Computed values

At the r2SCAN meta-GGA level, the (001) surface of YCu2Ge2 (space group I4/mmm) (ending in half a plane of Y over Ge) shows a direction-averaged surface stress (tensile positive) of 0.6 N/m.

At the r2SCAN+rVV10 level, Cu<sub>2</sub>GeTe<sub>3</sub>(010) (space group Imm2) (CuTe-terminated, with GeTe beneath) shows a direction-averaged surface stress (tensile positive) of -0.1 N/m.

According to r2SCAN meta-GGA, CsCl-type VTc(111) (terminated by half a plane of Tc, with V beneath) has a direction-averaged surface stress (tensile positive) of 2.1 N/m.

At the r2SCAN meta-GGA level, the (0001) surface of SrGaSn (space group P63/mmc) (ending in half a plane of Sr over Sn) shows a direction-averaged surface stress (tensile positive) of -0.1 N/m.

At the r2SCAN meta-GGA level, BaMo<sub>2</sub>(PO<sub>4</sub>)<sub>3</sub>(10-14) (space group R-3c) (terminated by 2 O, with Mo beneath) shows a direction-averaged surface stress (tensile positive) of 0.0 N/m.

According to r2SCAN meta-GGA, the (100) facet of Cu<sub>2</sub>SnO<sub>3</sub> (copper tin oxide) (space group Imm2) (Cu<sub>2</sub>SnO<sub>3</sub>-terminated, with Cu<sub>2</sub>SnO<sub>3</sub> beneath) has a direction-averaged surface stress (tensile positive) of 2.4 N/m.

At the r2SCAN meta-GGA level, the (001) facet of SmFeSi (samarium iron silicide) (space group P4/nmm) (Sm-terminated, with Si beneath) shows a direction-averaged surface stress (tensile positive) of 1.0 N/m.

At the r2SCAN meta-GGA level, the (0001) surface of Mg2Pd3Cu (space group P-3m1) (ending in half a plane of Pd over Mg) shows a direction-averaged surface stress (tensile positive) of 1.4 N/m.

At the r2SCAN meta-GGA level, the (101) facet of RbCaFe<sub>4</sub>As<sub>4</sub> (rubidium calcium iron arsenide) (space group P4/mmm) (As-terminated, with As and Fe beneath) shows a direction-averaged surface stress (tensile positive) of 0.1 N/m.

According to r2SCAN meta-GGA, intermetallic Ca<sub>2</sub>NiAl<sub>3</sub>(10-10) (space group P6<sub>3</sub>/mmc) (Ca<sub>2</sub>Al-terminated, with 2 Al beneath) has a direction-averaged surface stress (tensile positive) of 1.4 N/m.

According to r2SCAN meta-GGA, intermetallic Ru<sub>2</sub>Pt<sub>3</sub>(10-11) (space group R-3m) (Pt-terminated, with Ru, Pt and Ru beneath) has a direction-averaged surface stress (tensile positive) of 3.0 N/m.

At the r2SCAN+rVV10 level, the (011) surface of NaGaBr4 (space group Pnma) (ending in Br over Br and Br) shows a direction-averaged surface stress (tensile positive) of 0.0 N/m.

According to r2SCAN meta-GGA, the (101) facet of CaNi<sub>2</sub>As<sub>2</sub> (calcium nickel arsenide) (space group I4/mmm) (As-terminated, with Ni beneath) has a direction-averaged surface stress (tensile positive) of 1.2 N/m.

At the r2SCAN meta-GGA level, the (001) surface of YCo2B2 (space group I4/mmm) (ending in half a plane of Y over B) shows a direction-averaged surface stress (tensile positive) of 1.1 N/m.

At the r2SCAN meta-GGA level, the (100) facet of LaPdAuGe<sub>2</sub> (lanthanum palladium gold germanide) (space group P4/nmm) (LaPdAuGe<sub>2</sub>-terminated, with LaPdAuGe<sub>2</sub> beneath) shows a direction-averaged surface stress (tensile positive) of 2.4 N/m.

According to r2SCAN meta-GGA, Hg(OH)F(100) (space group P2<sub>1</sub>2<sub>1</sub>2<sub>1</sub>) (terminated by half a plane of Hg, with H beneath) has a direction-averaged surface stress (tensile positive) of 0.1 N/m.

At the r2SCAN+U level, NiV<sub>2</sub>Te<sub>2</sub>O<sub>10</sub>(101) (space group P-1) (terminated by half a plane of Te, with O beneath) shows a direction-averaged surface stress (tensile positive) of 0.5 N/m.

At the r2SCAN meta-GGA level, the (001) facet of Sc<sub>5</sub>Pd<sub>4</sub>Si<sub>6</sub> (scandium palladium silicide) (space group Immm) (Sc-terminated, with 2 Pd beneath) shows a direction-averaged surface stress (tensile positive) of 2.1 N/m.

At the r2SCAN meta-GGA level, the (131) facet of Ti<sub>6</sub>N<sub>5</sub> (titanium nitride) (space group C2/m) (Ti<sub>6</sub>N<sub>5</sub>-terminated, with Ti<sub>6</sub>N<sub>5</sub> beneath) shows a direction-averaged surface stress (tensile positive) of 4.2 N/m.

At the r2SCAN meta-GGA level, Heusler DyPd2Sn (110) (DyPd2Sn-terminated, with DyPd2Sn beneath) shows a direction-averaged surface stress (tensile positive) of 2.7 N/m.

According to r2SCAN meta-GGA, the (11-26) facet of Mn<sub>2</sub>S<sub>3</sub> (manganese sulfide) (space group R-3) (terminated by 3 S, with 4 Mn beneath) has a direction-averaged surface stress (tensile positive) of 1.4 N/m.

At the r2SCAN meta-GGA level, L21 ScPd<sub>2</sub>Al(100) (terminated by half a plane of Pd, with ScAl beneath) shows a direction-averaged surface stress (tensile positive) of 1.8 N/m.

According to r2SCAN meta-GGA, the (110) facet of Pt<sub>3</sub>Ge (platinum germanide) (space group C2/m) (Pt-terminated, with Pt<sub>2</sub>Ge beneath) has a direction-averaged surface stress (tensile positive) of 3.9 N/m.

At the r2SCAN meta-GGA level, α-PbO2-type ZnF<sub>2</sub>(011) (F-terminated, with Zn beneath) shows a direction-averaged surface stress (tensile positive) of 0.2 N/m.

According to r2SCAN+U, Na<sub>2</sub>CoGeO<sub>4</sub>(010) (space group Pc) (O-terminated, with NaCo, O and O beneath) has a direction-averaged surface stress (tensile positive) of 0.0 N/m.

According to r2SCAN meta-GGA, the (31-1) facet of Sc<sub>2</sub>Ti<sub>2</sub>N<sub>3</sub> (scandium titanium nitride) (space group C2/m) (Ti-terminated, with Sc<sub>2</sub>N<sub>3</sub> beneath) has a direction-averaged surface stress (tensile positive) of 2.4 N/m.

According to r2SCAN+rVV10, the (112) surface of InAlSb2 (space group P-4m2) (ending in InAlSb2 over InAlSb2) has a direction-averaged surface stress (tensile positive) of 0.5 N/m.

At the r2SCAN meta-GGA level, the (010) facet of MoP<sub>2</sub> (molybdenum phosphide) (space group Cmc2<sub>1</sub>) (P-terminated, with Mo beneath) shows a direction-averaged surface stress (tensile positive) of 1.5 N/m.

According to r2SCAN meta-GGA, the (111) facet of Cr<sub>3</sub>IrN (chromium iridium nitride) (space group Pm-3m) (terminated by half a plane of N, with Cr<sub>3</sub>Ir beneath) has a direction-averaged surface stress (tensile positive) of 0.4 N/m.

At the r2SCAN+rVV10 level, the (010) surface of C5H5CoN5O3 (space group P-1) (ending in N over H) shows a direction-averaged surface stress (tensile positive) of 0.2 N/m.

According to r2SCAN meta-GGA, the (110) facet of PbBiVO<sub>5</sub> (lead bismuth vanadium oxide) (space group C2/m) (Bi-terminated, with O beneath) has a direction-averaged surface stress (tensile positive) of -0.6 N/m.

According to r2SCAN meta-GGA, the (001) facet of Nb<sub>4</sub>FeP (niobium iron phosphide) (space group P4/mcc) (terminated by half a plane of FeP, with 4 Nb beneath) has a direction-averaged surface stress (tensile positive) of 2.2 N/m.